DFT results

At the r²SCAN+rVV10 level, SrSn2O3 (Pnma, #62) shows a formation energy of -2.0 eV atom⁻¹. According to PBEsol, zero-dimensional perovskite tetracesium lead hexabromide (R-3c, #167) has a formation energy of -1.6 eV atom⁻¹. According to r2SCAN, Cs2S3 (dicesium trisulfide) (Cmc2_1, #36) has a formation energy of -1.0 eV atom⁻¹. According to PBEsol, In5PAsSb3 (R3m) has a formation energy of -0.1 eV atom⁻¹. At the r²SCAN+rVV10 level, Zr3Cd3N (Fd-3m, #227) shows a formation energy of -0.7 eV atom⁻¹. According to r2SCAN, KBi3O4Br2 (Amm2, #38) has a formation energy of -1.4 eV atom⁻¹. At the r2SCAN level, Sc3Au4 (I4/mmm, #139) shows a formation energy of -0.8 eV atom⁻¹. At the r2SCAN level, FeRhAl2 (P4/mmm) shows a formation energy of -0.7 eV atom⁻¹. At the r²SCAN+rVV10 level, CsAu3Te2 (P-3m1) shows a formation energy of -0.4 eV atom⁻¹. At the PBEsol level, SrZn2InGa (Imm2, #44) shows a formation energy of -0.3 eV atom⁻¹. According to r2SCAN, Tl2Cr2TeS6 (C2/m, #12) has a formation energy of -0.6 eV atom⁻¹. According to r2SCAN, La3Rh8In (R3m) has a formation energy of -0.6 eV atom⁻¹. At the r2SCAN level, Li3AgO3 (P42/mnm) shows a formation energy of -1.4 eV atom⁻¹. Measurements on SrCl2 (Fm-3m) find a formation enthalpy of -828.9 kJ/mol (cubic, 298 K). At the PBEsol level, fluorite-type SrCl2 (Fm-3m) shows a formation energy of -2.6 eV atom⁻¹. At the r2SCAN level, Ir2Si3 (P-3m1, #164) shows a formation energy of -0.5 eV atom⁻¹. At the r²SCAN+U level, Ag5Ni2F12 (C2/m, #12) shows a formation energy of -1.6 eV atom⁻¹. At the PET-OMAD-S+D3(BJ) (machine-learned potential) level, In5GaSe3S3 (P3m1, #156) shows a formation energy of -0.5 eV atom⁻¹. At the PET-OMAD-S (machine-learned potential) level, Nb5WSn2 (P-4m2, #115) shows a formation energy of -0.1 eV atom⁻¹. At the MACE-MPA-0 (machine-learned potential) level, Ga2GeTe (Aem2) shows a formation energy of -0.2 eV atom⁻¹. At the r2SCAN level, Eu2RhPdGa4 (Amm2, #38) shows a formation energy of -0.7 eV atom⁻¹. According to LDA, Bi2MoO6 (P21/c) has a formation energy of -1.9 eV atom⁻¹. At the HSE06 level, KCd2InSe2S2 (Fmm2, #42) (remark: doubtful: it relaxed to a cell whose proportions differ from the given one's by over 8%) shows a formation energy of -0.8 eV atom⁻¹. According to r2SCAN, Ti2TaGe3 (Pmmm) has a formation energy of -0.3 eV atom⁻¹. At the r2SCAN level, Ta7B4C4 (Immm, #71) shows a formation energy of -0.8 eV atom⁻¹.